At the r2SCAN meta-GGA level, Zr4AuC3 (space group P63/mmc) shows an energy above the hull (EAH) of 10 meV per atom, an atomisation energy per atom of 7.04 eV/atom, an electronic DOS g(EF) of 0.42 per eV per atom, an unrenormalized Sommerfeld coefficient γ0 of 7.92 mJ/(mol K²), a crystallographic density Dx of 8.25 g/cc and a formation enthalpy with spin-orbit coupling of -0.916 eV/atom.

According to r2SCAN meta-GGA, Sc2CoRhGa4 (space group Amm2, no. 38) has an energy above the hull (EAH) of 41 meV per atom, an atomisation energy per atom of 4.35 eV/atom, an electronic DOS g(EF) of 0.56 per eV per atom, an unrenormalized Sommerfeld coefficient γ0 of 10.64 mJ/(mol K²) and a crystallographic density Dx of 6.90 g/cc.

According to r2SCAN meta-GGA, Pt4B (space group P4/nmm, no. 129) has an energy above the hull (EAH) of 61 meV per atom, an atomisation energy per atom of 5.91 eV/atom, an electronic DOS g(EF) of 0.54 per eV per atom, an unrenormalized Sommerfeld coefficient γ0 of 6.35 mJ/(mol K²), a crystallographic density Dx of 18.87 g/cc and a formation enthalpy with spin-orbit coupling of -0.108 eV/atom.

At the r2SCAN meta-GGA level, BaRh3GeB (space group Cmcm, no. 63) shows an energy above the hull (EAH) of 84 meV per atom, an atomisation energy per atom of 5.26 eV/atom, an electronic DOS g(EF) of 0.33 per eV per atom, an unrenormalized Sommerfeld coefficient γ0 of 4.68 mJ/(mol K²) and a crystallographic density Dx of 8.19 g/cc.

At the r2SCAN meta-GGA level, K6O3F (space group P21/m, no. 11) shows an energy above the hull (EAH) of 90 meV per atom, an atomisation energy per atom of 2.88 eV/atom, an electronic DOS g(EF) of 0.67 per eV per atom, an unrenormalized Sommerfeld coefficient γ0 of 15.7 mJ/(mol K²) and a crystallographic density Dx of 2.31 g/cc.

At the r2SCAN meta-GGA level, NiGe (space group P6/mmm, no. 191) shows an energy above the hull (EAH) of 95 meV per atom, an atomisation energy per atom of 4.43 eV/atom, an electronic DOS g(EF) of 0.59 per eV per atom, an unrenormalized Sommerfeld coefficient γ0 of 2.76 mJ/(mol K²) and a crystallographic density Dx of 7.84 g/cc.

At the r2SCAN+rVV10 level, La8Bi3SbTe4 (space group R-3m) shows an energy above the hull (EAH) of 3 meV per atom, an atomisation energy per atom of 5.02 eV/atom, an electronic DOS g(EF) of 0.46 per eV per atom, an unrenormalized Sommerfeld coefficient γ0 of 17.4 mJ/(mol K²), a crystallographic density Dx of 7.05 g/cc and a formation enthalpy with spin-orbit coupling of -1.618 eV/atom.

At the r2SCAN meta-GGA level, Hf3CSb (space group Cmcm, no. 63) shows an energy above the hull (EAH) of 0.0 meV per atom, an atomisation energy per atom of 6.64 eV/atom, an electronic DOS g(EF) of 0.40 per eV per atom, an unrenormalized Sommerfeld coefficient γ0 of 4.70 mJ/(mol K²), a crystallographic density Dx of 12.36 g/cc and a formation enthalpy with spin-orbit coupling of -0.796 eV/atom.

According to r2SCAN+U, LaMgNiFeO6 (space group Pc, no. 7) has an energy above the hull (EAH) of 117 meV per atom, an electronic DOS g(EF) of 0.016 per eV per atom, an unrenormalized Sommerfeld coefficient γ0 of 0.4 mJ/(mol K²) and a crystallographic density Dx of 5.82 g/cc.

At the r2SCAN meta-GGA level, Y2IrB6 (space group Pbam, no. 55) shows an energy above the hull (EAH) of 38 meV per atom, an atomisation energy per atom of 6.52 eV/atom, an electronic DOS g(EF) of 0.26 per eV per atom, an unrenormalized Sommerfeld coefficient γ0 of 5.49 mJ/(mol K²), a crystallographic density Dx of 7.47 g/cc and a formation enthalpy with spin-orbit coupling of -0.687 eV/atom.

At the r2SCAN+rVV10 level, RuSb2Te (space group Immm, no. 71) shows an energy above the hull (EAH) of 55 meV per atom, an atomisation energy per atom of 3.95 eV/atom, an electronic DOS g(EF) of 0.06 per eV per atom, an unrenormalized Sommerfeld coefficient γ0 of 0.56 mJ/(mol K²), a crystallographic density Dx of 7.78 g/cc and a formation enthalpy with spin-orbit coupling of -0.247 eV/atom.

Experiment gives FeCo (wairauite, Pm-3m) a density of 8.23 g/cm³ (calculated from X-ray cell). According to r2SCAN meta-GGA, FeCo (space group P4mm, no. 99) has an energy above the hull (EAH) of 45 meV per atom, an atomisation energy per atom of 4.87 eV/atom, an electronic DOS g(EF) of 0.43 per eV per atom, an unrenormalized Sommerfeld coefficient γ0 of 2.04 mJ/(mol K²) and a crystallographic density Dx of 8.35 g/cc.

According to r2SCAN+rVV10, Ba5AcS6 (space group C2/m, no. 12) has an energy above the hull (EAH) of 0.0 meV per atom, an atomisation energy per atom of 5.22 eV/atom, an electronic DOS g(EF) of 0.22 per eV per atom, an unrenormalized Sommerfeld coefficient γ0 of 6.2 mJ/(mol K²), a crystallographic density Dx of 4.84 g/cc and a formation enthalpy with spin-orbit coupling of -2.436 eV/atom.

According to r2SCAN meta-GGA, TaV2Mo3 (space group P4/mmm, no. 123) has an energy above the hull (EAH) of 36 meV per atom, an atomisation energy per atom of 5.82 eV/atom, an electronic DOS g(EF) of 0.66 per eV per atom, an unrenormalized Sommerfeld coefficient γ0 of 9.30 mJ/(mol K²), a crystallographic density Dx of 10.45 g/cc and a formation enthalpy with spin-orbit coupling of -0.128 eV/atom.

At the r2SCAN meta-GGA level, Sr2Ag3InGe4 (space group P-4m2, no. 115) shows an energy above the hull (EAH) of 55 meV per atom, an atomisation energy per atom of 3.34 eV/atom, an electronic DOS g(EF) of 0.27 per eV per atom, an unrenormalized Sommerfeld coefficient γ0 of 6.3 mJ/(mol K²) and a crystallographic density Dx of 6.71 g/cc.

According to r2SCAN meta-GGA, SrCoRhGe2 (space group I-4m2) has an energy above the hull (EAH) of 30 meV per atom, an atomisation energy per atom of 4.52 eV/atom, an electronic DOS g(EF) of 0.29 per eV per atom, an unrenormalized Sommerfeld coefficient γ0 of 3.40 mJ/(mol K²) and a crystallographic density Dx of 7.14 g/cc.

According to r2SCAN meta-GGA, NiPtSb (space group P21/m, no. 11) has an energy above the hull (EAH) of 83 meV per atom, an atomisation energy per atom of 4.53 eV/atom, an electronic DOS g(EF) of 0.33 per eV per atom, an unrenormalized Sommerfeld coefficient γ0 of 2.37 mJ/(mol K²), a crystallographic density Dx of 13.08 g/cc and a formation enthalpy with spin-orbit coupling of -0.204 eV/atom.

At the r2SCAN meta-GGA level, HfTaSnC (space group P-3m1, no. 164) shows an energy above the hull (EAH) of 71 meV per atom, an atomisation energy per atom of 6.91 eV/atom, an electronic DOS g(EF) of 0.32 per eV per atom, an unrenormalized Sommerfeld coefficient γ0 of 3.00 mJ/(mol K²), a crystallographic density Dx of 12.36 g/cc and a formation enthalpy with spin-orbit coupling of -0.608 eV/atom.

According to r2SCAN meta-GGA, Nb4Rh (space group Fmmm, no. 69) has an energy above the hull (EAH) of 111 meV per atom, an atomisation energy per atom of 6.38 eV/atom, an electronic DOS g(EF) of 1.09 per eV per atom, an unrenormalized Sommerfeld coefficient γ0 of 12.90 mJ/(mol K²) and a crystallographic density Dx of 9.20 g/cc.

According to r2SCAN meta-GGA, HfAsTe (space group Immm) has an energy above the hull (EAH) of 22 meV per atom, an atomisation energy per atom of 4.73 eV/atom, an electronic DOS g(EF) of 0.12 per eV per atom, an unrenormalized Sommerfeld coefficient γ0 of 0.84 mJ/(mol K²), a crystallographic density Dx of 9.37 g/cc and a formation enthalpy with spin-orbit coupling of -0.892 eV/atom.

According to r2SCAN meta-GGA, Gd2Mn2O5S2 (space group I4/mmm, no. 139) has an energy above the hull (EAH) of 211 meV per atom, an atomisation energy per atom of 5.50 eV/atom, an electronic DOS g(EF) of 0.013 per eV per atom, an unrenormalized Sommerfeld coefficient γ0 of 0.3 mJ/(mol K²) and a crystallographic density Dx of 5.96 g/cc.

At the r2SCAN meta-GGA level, NiPdCuSn (space group F-43m, no. 216) shows an energy above the hull (EAH) of 69 meV per atom, an atomisation energy per atom of 4.17 eV/atom, an electronic DOS g(EF) of 0.44 per eV per atom, an unrenormalized Sommerfeld coefficient γ0 of 4.20 mJ/(mol K²), a crystallographic density Dx of 10.11 g/cc and a formation enthalpy with spin-orbit coupling of -0.193 eV/atom.

According to r2SCAN+rVV10, Pt2RhS6 (space group C2/m, no. 12) has an energy above the hull (EAH) of 82 meV per atom, an atomisation energy per atom of 4.47 eV/atom, an electronic DOS g(EF) of 0.36 per eV per atom, an unrenormalized Sommerfeld coefficient γ0 of 7.56 mJ/(mol K²), a crystallographic density Dx of 6.68 g/cc and a formation enthalpy with spin-orbit coupling of -0.414 eV/atom.

According to r2SCAN+rVV10, Cs2RhNp2Se6 (space group P-1) has an energy above the hull (EAH) of 94 meV per atom, an atomisation energy per atom of 4.40 eV/atom, an electronic DOS g(EF) of 0.23 per eV per atom, an unrenormalized Sommerfeld coefficient γ0 of 5.8 mJ/(mol K²), a crystallographic density Dx of 6.21 g/cc and a formation enthalpy with spin-orbit coupling of -1.343 eV/atom.